Calculated properties

With r2SCAN+U, we obtain for tetragonal CuCdF4 [I4/mcm] a largest local moment of 0.79 μ_B, a magnetisation μ0M of 0.00 T and a min(E_non-FM) − EFM of -1 meV per magnetic atom.

With r²SCAN, we obtain for hexagonal NdRhSn [P-62m] a bare conduction-electron plasma energy Ep of 2.95 eV, a minimum unscreened plasma energy over polarizations of 2.70 eV, a first (lowest) plasmon energy of 14.27 eV, a solar absorptance of an opaque sample of 48 %, a T_vis of a 10 nm film of 20 % and a spectral width of the hyperbolic regime of 0.00 eV.

Calculations on orthorhombic LaPd3Ga [Imma] with r²SCAN yield a reflectivity (450 nm) of 50 %, a reflectivity (550 nm) of 53 %, a reflectivity (633 nm) of 56 % and a reflectivity (650 nm) of 56 %.

With PET-MAD-S 1.6 (machine-learned potential), we obtain for tetragonal BaPtSnGe2 [I4mm] a cell volume per atom of 23.6 Å³/atom.